First-principles data

When B2 OsTi (110) is calculated with PET-MAD, on structures that it relaxed and DFT didn't (remark: on (110), nearest to Os and Ti), the MLIP energy of adjacent coadsorbed N2 fragments (MLIP-relaxed structures) is -1.76 eV.